{"formula": "CoNi2GeAs", "sg": "Pnma", "xc": "DFT (r2SCAN)", "unit cell volume (20 atoms) [Å³]": 252.4}
{"formula": "FeIn2", "sg": "Fmmm", "xc": "SevenNet-l3i5 (machine-learned potential)", "remark": "not the ground state", "unit cell volume (Z = 8) [Å³]": 469.3, "volume per atom [Å³]": 19.56}
{"formula": "ScGaTe3", "sg": "Cmc21", "xc": "rev-vdW-DF2", "cell volume V (20 atoms) [Å³]": 620.0}
{"formula": "Mn3FeGaS6", "sg": "P6_3", "xc": "DFT (r2SCAN)", "unit-cell volume [Å³]": 484.7, "number of atoms in the cell": 22, "volume per atom [Å³]": 22.03}
{"formula": "InAuO2", "sg": "P6_3/mmc", "xc": "DFT (r2SCAN)", "unit-cell volume [Å³]": 118.0, "number of formula units Z": 2, "volume per atom [Å³]": 14.75}
{"formula": "HfRhGe", "sg": "F-43m", "xc": "DFT (r2SCAN)", "volume of the unit cell (Z = 4) [Å³]": 224.5}
{"formula": "In3SbTe2", "sg": "P-3m1", "xc": "DFT (r2SCAN)", "cell volume V [Å³]": 176.4, "number of formula units Z": 1}
{"formula": "In2SeS", "sg": "R3m", "xc": "PET-MAD-S 1.6+D3(BJ) (machine-learned potential)", "cell volume V (hexagonal axes) [Å³]": 333.5, "number of formula units Z": 3}
{"formula": "Sc2Co3Cu2Au2", "sg": "Fmm2", "xc": "DFT-PBEsol", "conventional cell volume [Å³]": 504.3, "number of atoms in the cell": 36}
{"formula": "Sn3Se2Te", "sg": "I4/mmm", "xc": "PET-MAD-S 1.6 (machine-learned potential)", "unit cell volume (Z = 2) [Å³]": 350.3, "volume per atom [Å³]": 29.19}
{"formula": "SrY4Rh5", "sg": "P4/mmm", "xc": "DFT (r2SCAN)", "cell volume V [Å³]": 205.8, "number of atoms in the cell": 10}
{"formula": "CuTi4Se8", "sg": "P-3m1", "xc": "DFT-PBEsol", "unit cell volume [Å³]": 255.3, "number of atoms in the cell": 13}
{"formula": "Al3InSb4", "sg": "Pm-3m", "xc": "DFT-PBEsol", "volume of the conventional unit cell [Å³]": 193.8, "number of atoms in the cell": 8}
{"formula": "Cd2AsBr", "sg": "R3m", "xc": "PET-OMat-S+D3(BJ) (machine-learned potential)", "volume of the conventional unit cell (hexagonal axes, 12 atoms) [Å³]": 370.7, "volume per atom [Å³]": 30.89}
{"formula": "Th4AuAs3", "sg": "Pm-3m", "xc": "r2SCAN+rVV10", "cell volume (8 atoms) [Å³]": 218.4}
{"formula": "Mg2Ni2Al", "sg": "Immm", "xc": "EAM (force field)", "remark": "doubtful: it relaxed to a cell whose proportions differ from the given one's by over 8%", "unit cell volume (Z = 2) [Å³]": 177.1}
{"formula": "HoAlGe", "sg": "Cmcm", "xc": "DFT (r2SCAN)", "unit cell volume [Å³]": 238.3, "number of atoms in the cell": 12, "volume per atom [Å³]": 19.86}
{"formula": "MgTiN2", "sg": "Pmmn", "xc": "hybrid DFT (HSE06)", "conventional cell volume (Z = 2) [Å³]": 95.68}
{"formula": "K2PtCl6-type K2TiCl6", "xc": "SevenNet-l3i5 (machine-learned potential)", "unit cell volume [Å³]": 1008, "number of atoms in the cell": 36}
{"formula": "PtGe2", "sg": "Fm-3m", "xc": "MACE-MPA-0 (machine-learned potential)", "cell volume (Z = 4) [Å³]": 223.6}
{"formula": "CoNi9", "sg": "P2_1", "xc": "DFT (r2SCAN)", "conventional cell volume (Z = 4) [Å³]": 424.8}
{"formula": "ordered Sr1.75Ca0.25As", "sg": "C2/m", "xc": "r2SCAN+D4", "unit cell volume [Å³]": 765.5, "number of atoms in the cell": 24}
{"formula": "Ag3SiTe4", "sg": "Pmn2_1", "xc": "DFT (r2SCAN)", "volume of the conventional unit cell (Z = 2) [Å³]": 486.8}
{"formula": "C4H6Se2", "sg": "Fdd2", "xc": "rVV10", "unit-cell volume (96 atoms) [Å³]": 1265}
{"formula": "cubic SrZrO3", "sg": "Pm-3m", "xc": "DFT-PBEsol", "volume of the conventional unit cell [Å³]": 70.15, "number of formula units Z": 1}
{"formula": "Cs4Al6O11", "sg": "C2/m", "xc": "DFT (r2SCAN)", "unit cell volume [Å³]": 681.2, "number of formula units Z": 2}
{"formula": "CaZnGe2O6", "sg": "R-3", "xc": "DFT-PBEsol", "unit cell volume (hexagonal axes, Z = 3) [Å³]": 370.9}
{"formula": "Y6Ni2Pt", "sg": "P-62m", "xc": "DFT (r2SCAN)", "unit-cell volume [Å³]": 217.0, "number of atoms in the cell": 9}
{"formula": "K6CSe", "sg": "C2/m", "xc": "DFT-PBEsol", "remark": "doubtful", "cell volume V [Å³]": 690.1, "number of formula units Z": 2, "volume per atom [Å³]": 43.13}
{"formula": "KTa(AsO4)2", "sg": "R-3", "xc": "DFT (r2SCAN)", "conventional cell volume (hexagonal axes, Z = 3) [Å³]": 576.0}
{"formula": "Ba3Se2S", "sg": "P-3m1", "xc": "r2SCAN+rVV10", "volume of the conventional unit cell [Å³]": 209.3, "number of atoms in the cell": 6, "volume per atom [Å³]": 34.89}
{"formula": "Kr", "sg": "Im-3m", "xc": "r2SCAN+rVV10", "unit cell volume [Å³]": 88.23, "number of atoms in the cell": 2}